{"compound": "TiRuAl2", "space_group": "Fm-3m", "method": "N12", "total spin moment per formula unit [μB]": 0.42}
{"compound": "Sr3CaFe4O12", "space_group": "Amm2, no. 38", "method": "r2SCAN+U", "magnetic moment [μB per formula unit]": 16.0}
{"compound": "Heusler CeAu2In", "method": "HSE", "remark": "other calculations of this phase find no net moment", "magnetic moment per formula unit [μB]": 1.01}
{"compound": "Tl2TeS4", "space_group": "P21/c", "method": "r2SCAN+rVV10", "total moment μ_tot [μB per formula unit]": 0.00}
{"compound": "MgTa3Fe8", "space_group": "P3m1, no. 156", "method": "r²SCAN", "net magnetic moment [μB per formula unit]": 15.35}
{"compound": "orthorhombic dysprosium orthoferrite", "method": "r2SCAN+rVV10", "remark": "in its own antiferromagnetic order; 4f moments left out", "magnetic moment per formula unit [μB]": 0.00}
{"compound": "Zr6Ta2WTc7C8", "space_group": "Pmm2, no. 25", "method": "r²SCAN", "magnetic moment [μB per formula unit]": 0.00}
{"compound": "GeTe7Se8O32", "space_group": "P1, no. 1", "method": "r2SCANh", "total magnetic moment [μB/formula unit]": 0.00}
{"compound": "Co2O2(SO4)·3H2O", "space_group": "Cc", "method": "HSE", "net moment [μB/formula unit]": 0.00}
{"compound": "alpha-silver(II) sulfate", "space_group": "C2/c, no. 15", "method": "r2SCAN+rVV10", "net moment [μB/formula unit]": 0.00}
{"compound": "Na4Ag2MnCl8", "space_group": "I4/mmm, no. 139", "method": "r2SCAN+rVV10", "total magnetic moment [μB per formula unit]": 0.00}
{"compound": "TiGeMoO6", "space_group": "Pmn21", "method": "r2SCAN+U", "magnetic moment [μB per formula unit]": 0.00}
{"compound": "ε-iron monosilicide", "space_group": "P213, no. 198", "method": "RPBE", "total spin moment per formula unit [μB]": 0.00}
{"compound": "La2Ni4CuSb3", "space_group": "P-4m2, no. 115", "method": "r²SCAN", "total magnetic moment [μB per formula unit]": 0.00}
{"compound": "Pb4MgS5", "space_group": "R-3m, no. 166", "method": "r2SCAN+rVV10", "total magnetic moment per formula unit [μB]": 0.00}
{"compound": "Sr2FeRuO6", "space_group": "Fm-3m, no. 225", "method": "GGA-PBEsol", "remark": "other calculations of this phase find no net moment", "net magnetic moment per f.u. [Bohr magnetons]": 5.98}
{"compound": "hexagonal potassium bismuthide", "space_group": "P63/mmc, no. 194", "method": "r2SCAN+rVV10", "total magnetic moment [μB per formula unit]": 0.00}
{"compound": "Fe2MnPtNi4", "space_group": "Pmm2, no. 25", "method": "GGA-PBEsol", "remark": "not the ground state", "total magnetic moment [μB/formula unit]": 11.58}
{"compound": "SrLuAuTe3", "space_group": "Cmcm, no. 63", "method": "r2SCAN+rVV10", "magnetic moment per formula unit [μB]": 0.00}
{"compound": "CoIr5Al4", "space_group": "P4/mmm, no. 123", "method": "r²SCAN", "total magnetic moment per formula unit [μB]": 0.00}
{"compound": "LaBi2O4I", "space_group": "P4/mmm", "method": "r2SCAN+rVV10", "net moment per formula unit [μB]": 0.00}
{"compound": "AgCo7", "space_group": "P-6m2, no. 187", "method": "HSE", "remark": "doubtful: the cell isn't fully relaxed; another spin order may be lower", "net moment per formula unit [μB]": 14.47}
{"compound": "β-thallium indium disulfide", "method": "r2SCAN+rVV10", "total magnetic moment [μB per formula unit]": 0.00}
{"compound": "LuMoO3", "space_group": "Pnma, no. 62", "method": "r2SCAN+U", "magnetic moment per formula unit [μB]": 0.00}